DFT results

formula & symmetry & functional & result \\
\hline
La3NbS6 & R-3c & r2SCAN+rVV10 & unit cell volume (hexagonal axes, 60 atoms) 1358 Å³ \\
SnGe3STe3 & Pm, no. 6 & SG4 & unit cell volume 204.7 Å³; number of formula units Z 1; volume per atom 25.59 Å³ \\
Al2SnS & I-42d, no. 122 & DFT-PBEsol & volume of the unit cell 392.5 Å³; number of formula units Z 4; volume per atom 24.53 Å³ \\
La5TiAl2C2 & I4/mmm, no. 139 & DFT-r2SCAN & volume of the unit cell (Z = 2) 513.9 Å³ \\